Formula	Symmetry	Method	Maximal altermagnetic spin-splitting energy [eV]	avg. altermagnetic splitting ΔE_avg [eV]
CoTaO4	I41md, no. 109	r²SCAN+U	0.38	0.070